1. GaAs, doped with 10^19.2 cm⁻³ Be, grown at 950 °C with anion share 0.5: r²SCAN log10 of the hole concentration in cm⁻³ 19.20, log10 of the compensating charge density in e/cm³ 13.61, base-10 logarithm of the equilibrium solubility in cm⁻³ 20.73, dopant chemical potential relative to saturation -0.860 eV
2. Li-doped SnS (10^18.7 cm⁻³) grown at 300 °C with an anion share of 0.9: r²SCAN log10 of the hole concentration in cm⁻³ 19.38, acceptor ionisation energy 0.00141 eV, base-10 logarithm of the equilibrium solubility in cm⁻³ 20.11, dopant chemical potential relative to saturation -0.289 eV